Computed values

Compound; Space group; Case; Method; Workfunction [eV]
Yb8Si11(011) slab; Imm2; Si termination above Yb; r2SCAN; 3.76
Ba2InIrO6; Fm-3m; (111) surface, ending in half a plane of In over BaO3; r2SCAN; 4.23
HfTa2C2(010) slab; Immm; 4.3 Å thin film; vdW-DF3-opt1; 3.96
VCoSi(001) slab; Pnma; 6.8 Å thin film; PBEsol; 4.52
Ti6HgBi(221) slab; Pm-3; -; r2SCAN; 3.69
TiCo7(110) slab; Fm-3m; -; r2SCAN; 4.43
Ba2Pd3AgIn4(001) slab; P-4m2; Pd termination above 2 In; r2SCAN; 4.18
LaPdAuGe2; P4/nmm; (001) surface, ending in half a plane of Au over Ge; r2SCAN; 4.51
CN(100) slab; Pnnm; -; r2SCAN; 5.66
C14 TaMn2(10-10) slab; -; Mn termination above 2 Ta; r2SCAN; 4.19
RuTlOCl4; -; neutral Tl-site vacancy in a sheet, 28 atoms per supercell; r2SCAN; 6.99
ordered Zr0.25Ti0.75Sb(11-20) slab; R3; a half layer of Sb termination above TiSb; r2SCAN; 4.37
Sc5S7(001) slab; C2/m; S termination above Sc; r2SCAN; 4.56
Ni6ZnAl8(10-11) slab; R-3; Zn termination above Ni; r2SCAN; 4.25
CrAl2; Pnma; (001) surface, ending in Cr over Al; r2SCAN; 4.11
G-phase Nb6Co16Si7(100) slab; -; 4 Co termination above 4 Co and Nb; r2SCAN; 4.36
CuSnSbS4(011) slab; Imma; a half layer of Sn termination above Cu; r2SCAN; 4.83
Ti4CuGa5; P4/m; (101) surface, 13.1 Å film; HSEsol; 3.83
CaLaPd4Si4; P4/mmm; (103) surface; r2SCAN; 3.74
Sc8Ta; I4/mmm; (001) surface, 6.7 Å film; HSE03; 3.16
cubic perovskite SrFeO3(100) slab; Pm-3m; SrO termination above FeO2; r2SCAN; 2.74
GdCo2; Fd-3m; (311) surface; r2SCAN; 3.21
Y3Rh(021) slab; Pnma; -; r2SCAN; 3.14
Cu3Ga(20-21) slab; P63/mmc; -; r2SCAN; 4.76
Sr3Rh2Sb2; Pbcm; (100) surface; r2SCAN+rVV10; 2.76
rock-salt ScAs(001) slab; -; 10.8 Å thin film; HSE06; 4.22
Ba2LaFe3O9(10-11) slab; P-3m1; a half layer of FeO2 termination above Ba; r2SCAN; 3.93
Y3Rh2Sn; -; (101) film, about 10 Å thick (on the ordered crystal's own axes), with Pt for the outermost Rh; r2SCAN; 3.69
Ti5Si3O(11-22) slab; P63/mcm; -; r2SCAN; 3.86
Mg2Cu3Ge(10-12) slab; P63/mmc; -; r2SCAN; 3.54
Ti2Sn; -; (10-10)-cut slab, thickness ≈ 8 Å; WC; 4.23
KCu4As2(01-12) slab; R-3m; K termination above Cu; r2SCAN; 2.19